First-principles data

## YPdZn (space group Pnma)
r2SCAN meta-GGA results
electron–phonon coupling constant λ: 0.38
percentage of the electron-phonon coupling constant λ from the three lowest branches: 22 %
Tc: 0.14 K
Tc^aniso: 0.14 K
Tc (McMillan): 0.16 K
critical temperature Tc estimated with the Allen–Dynes equation: 0.16 K

## PrPtSn (space group Pnma)
r2SCAN meta-GGA results
electron–phonon coupling constant λ: 0.50
percentage of the electron-phonon coupling constant λ from the three lowest branches: 16 %
superconducting Tc without 4f moments: 0.70 K
anisotropic-gap critical temperature with the 4f electrons treated as non-magnetic: 0.74 K
critical temperature Tc from McMillan's formula with 4f magnetism ignored: 0.78 K
superconducting Tc^AD with 4f magnetism ignored: 0.80 K

## CdI2-type NiTe₂
r2SCAN meta-GGA results
electron–phonon coupling constant λ: 0.47
percentage of the electron-phonon coupling constant λ from the three lowest branches: 56 %
Tc: 0.51 K
Tc^aniso: 0.65 K
Tc (McMillan): 0.61 K
critical temperature Tc estimated with the Allen–Dynes equation: 0.62 K

## Ge₃NiTb (space group Cmmm)
r2SCAN meta-GGA results
electron–phonon coupling constant λ: 0.44
percentage of the electron-phonon coupling constant λ from the three lowest branches: 15 %
superconducting Tc without 4f moments: 0.46 K
anisotropic-gap critical temperature with the 4f electrons treated as non-magnetic: 0.71 K
critical temperature Tc from McMillan's formula with 4f magnetism ignored: 0.52 K
superconducting Tc^AD with 4f magnetism ignored: 0.53 K